{"compound": "HfSSe/InSe vdW heterojunction", "method": "r2SCAN+rVV10 with HSE06 band edges", "remark": "this method failed a lab check: barrier for holes", "valence-band offset (InSe minus HfSSe) [eV]": -0.279}